Simulation summary

compound	symmetry	functional	remark	result
GaBr2I	P-1, #2	HSE06+D3	-	cell volume V (Z = 2) 309.6 Å³; volume per atom 38.70 Å³
CoNi2Ge2	Cmcm, #63	r2SCAN	-	cell volume V 976.8 Å³; number of formula units Z 16; volume per atom 12.21 Å³
Ti2Sn3S2Se8	P3m1	SevenNet-l3i5+D3(BJ) (machine-learned potential)	-	cell volume V (Z = 1) 350.2 Å³; volume per atom 23.35 Å³
Cd2HgSe2Te	Cm, #8	r2SCAN	-	cell volume V 745.7 Å³; number of formula units Z 4
CsHSe	P21/m, #11	PBEsol	-	cell volume V (6 atoms) 194.5 Å³
EuMg3(BF4)8	P-1	r2SCAN+rVV10	-	cell volume V 497.6 Å³; number of atoms in the cell 44
B1 magnesium sulphide	-	PET-MAD-S 1.6+D3(BJ) (machine-learned potential)	-	cell volume V (8 atoms) 138.6 Å³
ordered Sn0.5Si0.125Ge0.375	P3m1, #156	PET-OMAD-S (machine-learned potential)	-	cell volume V 224.7 Å³; number of atoms in the cell 8
A15 Mo3Ga	Pm-3n, #223	PBE	-	cell volume V 122.6 Å³; number of atoms in the cell 8; volume per atom 15.32 Å³
LiGaCl4	C2/m	LDA	-	cell volume V (Z = 2) 233.4 Å³; volume per atom 19.45 Å³
TaSi4C5	Cm	PET-OMat-S (machine-learned potential)	-	cell volume V (20 atoms) 223.2 Å³
ZnGa2SeTe3	C2, #5	r2SCAN	-	cell volume V (28 atoms) 815.7 Å³
HfAgZn	P-6m2, #187	PET-OMat-S (machine-learned potential)	-	cell volume V 53.45 Å³; number of atoms in the cell 3
trimolybdenum silicide (Mo3Si)	Fm-3m, #225	PET-OMat-S (machine-learned potential)	-	cell volume V (Z = 4) 238.0 Å³; volume per atom 14.88 Å³
CrPb2	I4/mmm, #139	LDA	not the ground state	cell volume V (Z = 2) 138.4 Å³
cobalt phosphoselenide (CoPSe)	Pmn21, #31	PBEsol	-	cell volume V (12 atoms) 173.3 Å³; volume per atom 14.44 Å³
In4PAs2Sb	I-42m, #121	r2SCAN+D3(BJ)	-	cell volume V 462.0 Å³; number of formula units Z 2
Cu2GeI4	R-3m, #166	r2SCAN+rVV10	-	cell volume V (hexagonal axes, 21 atoms) 632.5 Å³
wurtzite CdTe	P63mc	Stillinger-Weber (force field)	-	cell volume V 135.9 Å³; number of atoms in the cell 4
TlTeH	P-1, #2	LDA	-	cell volume V (6 atoms) 155.4 Å³; volume per atom 25.89 Å³
double perovskite Cs2AgInF6	-	PBE+D3(BJ)	-	cell volume V (Z = 4) 764.8 Å³
SnSi2N4	R-3, #148	HSE06	-	cell volume V (hexagonal axes, 126 atoms) 1525 Å³; volume per atom 12.10 Å³
Pd6PtBi	P4/mmm	r2SCAN	-	cell volume V 128.1 Å³; number of formula units Z 1
InAlBi2	P-4m2	LDA	-	cell volume V 136.4 Å³; number of atoms in the cell 4